PET-OMAD-S (machine-learned potential) predicts that ordered W0.6Mo0.4 (space group I4/mmm) has a unit cell volume of 155.6 Å³ and a number of atoms in the cell of 10.
HSE12 gives intermetallic Hf2Ti2In (space group Immm) a unit cell volume of 201.5 Å³ and a number of atoms in the cell of 10.
PBEsol gives BaCaMnO4 (barium calcium manganese oxide) (space group I4mm) a unit cell volume of 180.2 Å³ and a number of atoms in the cell of 14.
HISS gives Ta5Cr3 (space group P4/mmm) a unit cell volume of 124.0 Å³ and a number of atoms in the cell of 8.
r2SCAN gives ScGaIn2O6 (scandium gallium indium oxide) (space group R3) a unit cell volume (hexagonal axes, 30 atoms) of 350.0 Å³.
r2SCAN predicts that B2 PdCu (space group Pm-3m) has a unit cell volume of 26.46 Å³ and a number of atoms in the cell of 2.
r2SCAN+SOC predicts that intermetallic Pt2CuAl (space group P4/mmm) has a unit cell volume (Z = 1) of 54.90 Å³ and a volume per atom of 13.72 Å³.
r2SCAN gives Eu2Zn2GeSn (space group P-6m2) (remark: doubtful: it relaxed to a cell whose proportions differ from the given one's by over 8%) a unit cell volume of 147.4 Å³, a number of formula units Z of 1 and a volume per atom of 24.57 Å³.
r2SCAN+SOC gives ScWF6 (scandium tungsten fluoride) (space group Fm-3m) a unit cell volume of 532.6 Å³ and a number of atoms in the cell of 32.
r2SCAN+D3(BJ)-ATM+SOC predicts that intermetallic Y2Ag2Mg2Ga (space group Cm) has a unit cell volume (14 atoms) of 302.8 Å³.
PET-OMat-S (machine-learned potential) predicts that intermetallic Y2GaSn2 (space group Immm) has a unit cell volume of 258.2 Å³, a number of atoms in the cell of 10 and a volume per atom of 25.82 Å³.
r2SCAN+rVV10 gives LiCa2NiN2 (lithium calcium nickel nitride) (space group Pmmm) a unit cell volume (6 atoms) of 89.88 Å³.